Simulation summary

Task: estimate the HSE06 with independent particles result for Ba2SrTeO6 in R-3, no. 148 (wavelength: 172).
Answer: absorption coefficient at 172 nm on HSE06's bands 30.24 per μm, electronic permittivity by independent particles on HSE06's bands 3.41 and Abbe number on HSE06's bands 48.9